First-principles data

- rhombohedral La$_2$TaIr$_3$ (space group R$\bar{3}$m): r²SCAN wavelength of the dip in reflectivity 400 nm, reflectivity at the dip 47 %
- TaNb2O6 (space group P42/mnm): r²SCAN wavelength of the dip in reflectivity 440 nm, reflectivity at the dip 9 %
- orthorhombic ScAlSi (space group Pnma): r²SCAN wavelength of the dip in reflectivity 480 nm, reflectivity at the dip 51 %
- cubic Mg$_2$CuAg (space group Fm$\bar{3}$m): r²SCAN wavelength of the dip in reflectivity 660 nm, reflectivity at the dip 66 %
- tetragonal Y$_5$SnS$_4$ (space group I4/m): r²SCAN wavelength of the dip in reflectivity 690 nm, reflectivity at the dip 23 %
- tetragonal ScPd$_6$Zn (space group P4/mmm): r²SCAN wavelength of the dip in reflectivity 670 nm, reflectivity at the dip 50 %
- cubic MnFeIrSi (space group F$\bar{4}$3m): r²SCAN wavelength of the dip in reflectivity 620 nm, reflectivity at the dip 45 %
- tetragonal Ag$_2$ZnSn (space group P4/mmm): r²SCAN wavelength of the dip in reflectivity 620 nm, reflectivity at the dip 74 %